Simulation summary

Crystal & Symmetry & Theory & Result \\
\hline
Cu₃O₃F & P-1 & DFT-r2SCAN & energy separation to the next valence band of the same spin 0.04 eV \\
TlBa2PuO6 & C2/m & DFT-r2SCAN & energy separation to the next valence band of the same spin 0.15 eV \\
CuN4S4Cl2 & Pnma & r2SCAN+rVV10 & energy separation to the next valence band of the same spin 0.00 eV \\
CsFe(HPO₄)F₂ & C222₁ & r2SCAN+U & energy separation to the next valence band of the same spin 0.00 eV \\
Na2BaCrO4 & I-42m & r2SCAN+U & energy separation to the next valence band of the same spin 0.00 eV \\
Tl₂AgZnF₆ & I4/mmm & DFT-r2SCAN & energy separation to the next valence band of the same spin 0.08 eV \\
AlVO₃ & P2₁/m & r2SCAN+U & energy separation to the next valence band of the same spin 0.17 eV \\
CrF₃·2H₂O & P2₁/c & r2SCAN+U+rVV10 & energy separation to the next valence band of the same spin 0.00 eV \\
Fr₄OsO₄ & I4/m & r2SCAN+rVV10 & energy separation to the next valence band of the same spin 0.00 eV \\
CsRbCuF₆ & C2 & DFT-r2SCAN & energy separation to the next valence band of the same spin 0.69 eV; magnitude of the VBM offset between spin channels 0.62 eV \\
Rb₂Mn₂(SO₄)₃ & P2₁3 & r2SCAN+U & energy separation to the next valence band of the same spin 0.00 eV \\
FePdTeO6 & C2 & r2SCAN+U & energy separation to the next valence band of the same spin 0.04 eV \\
CsFe₂Se₃ & Cmcm & r2SCAN+rVV10 & energy separation to the next valence band of the same spin 0.00 eV \\
MgNiCl₄ & Imma & r2SCAN+U & energy separation to the next valence band of the same spin 0.00 eV \\
KCu₂InCl₈ & P-1 & r2SCAN+rVV10 & energy separation to the next valence band of the same spin 0.01 eV \\
TlNiInCl₆ & P312 & r2SCAN+U+rVV10 & energy separation to the next valence band of the same spin 0.11 eV \\